| crystal | space group | theory | result |
|---|---|---|---|
| VNi$_{3}$Ga$_{2}$ | P4/mmm | DFT-r2SCAN | absorptive part of the interband relative permittivity at 0.5 eV 88; absorptive part of the interband relative permittivity at 0.75 eV 53; absorptive part of the interband relative permittivity at 1 eV 30; absorptive part of the interband relative permittivity at 1.25 eV 21; absorptive part of the interband relative permittivity at 1.5 eV 16; absorptive part of the interband relative permittivity at 2 eV 17 |
| SrGaGe | Imm2 | DFT-r2SCAN | density of states at the Fermi level 0.37 per eV per atom |
| cubic Laves phase YbCo$_{2}$ | - | DFT-r2SCAN | minimum Co–Co interatomic distance 2.51 Å; Yb–Co nearest-neighbor distance 2.95 Å |
| Li2Mg2Si4O11 | P-1 | DFT-r2SCAN | Li RMS displacement per axis at 298 K 0.146 Å; Mg RMS displacement per axis at 298 K 0.083 Å; Si RMS displacement per axis at 298 K 0.068 Å; O RMS displacement per axis at 298 K 0.090 Å |